CrMoF6 [Fm-3m] was studied in r²SCAN+U, where its volume of the conventional unit cell (Z = 4) equals 495.7 Å³. Nb3AlN2 [P63/mmc] was studied in DFT-HSE06, where its volume of the conventional unit cell equals 155.1 Å³, its number of atoms in the cell equals 12 and its volume per atom equals 12.93 Å³. Within SG4, W8Hg [I4/mmm] is found to have a volume of the conventional unit cell of 291.6 Å³ and a number of formula units Z of 2. Within rVV10, GeBi2Sb2Se7 [P-3m1] is found to have a volume of the conventional unit cell of 338.0 Å³ and a number of formula units Z of 1. Within MS-B86bl, α-NaAlO2 [R-3m] is found to have a volume of the conventional unit cell (hexagonal axes, 12 atoms) of 116.9 Å³ and a volume per atom of 9.739 Å³. CoMn2N3 [P-3m1] was studied in DFT-r2SCAN, where its volume of the conventional unit cell equals 52.02 Å³ and its number of atoms in the cell equals 6. Within r²SCAN+rVV10, Fr4Sb2S5 [P2/c] is found to have a volume of the conventional unit cell (Z = 2) of 877.6 Å³ and a volume per atom of 39.89 Å³. Within r²SCAN+rVV10, In4Se [I4/m] is found to have a volume of the conventional unit cell (10 atoms) of 254.3 Å³. Within DFT-r2SCAN, CdIn4Sb4Se [Cm] is found to have a volume of the conventional unit cell of 682.5 Å³ and a number of atoms in the cell of 20. Within DFT-PBEsol, Mg2Y3Lu [C2] is found to have a volume of the conventional unit cell of 332.2 Å³ and a number of formula units Z of 2. Within vdW-DF-C09, In7Sb2 [P-31m] is found to have a volume of the conventional unit cell (Z = 1) of 242.8 Å³. Within optB86b-vdW, omega-tungsten diboride is found to have a volume of the conventional unit cell (12 atoms) of 110.3 Å³ and a volume per atom of 9.190 Å³. Sr2TiNbO6 [P4/mmm] was studied in MACE-MPA-0 (machine-learned potential), where its volume of the conventional unit cell equals 129.9 Å³, its number of formula units Z equals 1 and its volume per atom equals 12.99 Å³. Within DFT-r2SCAN, Ga2Se2Te [I41md] is found to have a volume of the conventional unit cell (20 atoms) of 582.5 Å³. YCuAs [P-6m2] was studied in PET-OMat-S (machine-learned potential), where its volume of the conventional unit cell (3 atoms) equals 57.37 Å³. wurtzite gallium antimonide was studied in DFT-PBEsol, where its volume of the conventional unit cell equals 114.0 Å³ and its number of atoms in the cell equals 4.